| Formula | Space group | Theory | Tc obtained by solving the anisotropic Eliashberg equations [K] |
|---|---|---|---|
| N3SiTi4 | P63/mmc | anisotropic Eliashberg theory in PBEsol | 4.0 |
| Hf2Ti3NbN6 | C2/m | anisotropic Eliashberg theory in PBEsol | 15.1 |